BSe in Fmm2 by HSE06+BSE → binding energy of the lowest direct exciton 0.277 eV, energy of the lowest bright exciton 3.550 eV, onset of strong absorption (10 per μm) 3.431 eV, reflectance at 589 nm 22.79 %, refractive index at 589 nm 2.827
V3Se4 in P63/m by HSE06 → calculated least direct gap 1.14 eV
Sc2RhPt9 in P4/mmm by r2SCAN with spin–orbit coupling → spin magnetisation 0.14 T
(40-1)-oriented Sc5CCl8 surface in C2/m by r2SCAN → surface energy 0.2 J/m²
delta-WO3 by r2SCAN → vibrational free energy (50 K) 75 meV/atom, vibrational free energy (100 K) 74 meV/atom, vibrational free energy (200 K) 65 meV/atom, vibrational free energy (298 K) 49 meV/atom, vibrational free energy (600 K) -35 meV/atom, vibrational free energy (1000 K) -199 meV/atom
ordered ZnTe0.125Se0.875 in F-43m, selenium-on-zinc antisite, Wyck. 16e, frac. coords [0.13, 0.13, 0.13] by r2SCAN with HSE06 band edges → transition level above valence band (+2/+1) 0.22 eV, transition level below conduction band (+2/+1) 1.91 eV, transition level above valence band (+1/0) 0.49 eV, transition level below conduction band (+1/0) 1.63 eV, transition level above valence band (0/-1) 1.72 eV, transition level below conduction band (0/-1) 0.41 eV
Mn(BH4)2 in I41/acd by r2SCAN → largest spin moment within a sphere 3.97 μB, mean spin splitting in the top 1 eV of filled states 0.011 eV, mean spin splitting in the bottom 1 eV of empty states 0.010 eV, best other order less best altermagnet 0.1 meV per magnetic atom
Al0.5Hf0.5B2 in P6/mmm, random mixed crystal by r2SCAN → mixing energy 79.4 meV/atom, interaction parameter 0.953 eV per shared site, density 7.42 g/cm³, volume above Vegard's law 1.5 %
TlZnSbSe3 in P21/m by r2SCAN+rVV10 → band centre from the valence band top (filled shells, Sb 5s) -8.29 eV, electrons per atom (filled shells, Sb 5p) 2.4, electrons per atom (filled shells, Se 4p) 4.7, band centre from the valence band top (filled shells, Se 4p) -2.62 eV
Pd4MgCa2P3 in P-4m2 by r2SCAN → elastic constant (C11) 146 GPa, elastic constant (C12) 72.3 GPa, elastic constant (C13) 91.1 GPa, elastic constant (C33) 153 GPa, elastic constant (C44) 36.0 GPa, elastic constant (C66) 40.8 GPa
Ga5Cu2La in Immm by r2SCAN → unscreened plasma energy of free electrons 4.73 eV, least unscreened plasma energy over polarisations 4.09 eV, lowest plasmon 13.73 eV, plasmonic quality −ε1/ε2 at 633 nm 0.21, sunlight absorbed by an opaque piece 33 %, daylight through a 10 nm film 13 %
PtIrSr2 in R3m by PET-OMat-S (machine-learned potential) → elastic constant C11 105.0 GPa, elastic constant C12 44.96 GPa, elastic constant C13 -0.09 GPa, elastic constant C33 -0.44 GPa, elastic constant C44 -0.04 GPa
wadsleyite (Mg2SiO4), missing silicon atom by HSE06 (remark: further charges may be stable) → transition level above valence band (+2/+1) 1.17 eV, transition level below conduction band (+2/+1) 5.46 eV, transition level above valence band (+1/0) 1.51 eV, transition level below conduction band (+1/0) 5.12 eV, transition level above valence band (0/-3) 3.11 eV, transition level below conduction band (0/-3) 3.52 eV
Sn3SrCs4Te9 in R3 by r2SCAN+rVV10 → field gradient Vzz (Sr) -1.24 ×10²¹ V/m², field gradient's asymmetry (Sr) 0.00, quadrupole coupling size (Sr) 9.18 MHz, highest NQR line (Sr) 1.53 MHz, field gradient Vzz (Sn) 8.19 ×10²¹ V/m², field gradient's asymmetry (Sn) 0.84
IrCa2K3O6 in C2/m by r2SCAN → cohesive energy with spin-orbit coupling 4.50 eV/atom
C2H8I6N4S2 in C2/c by r2SCAN+rVV10 → electrons per atom (filled shells, S 3p) 4.0, band centre from the valence band top (filled shells, S 3p) -2.79 eV, electrons per atom (filled shells, I 5p) 5.1, band centre from the valence band top (filled shells, I 5p) -1.68 eV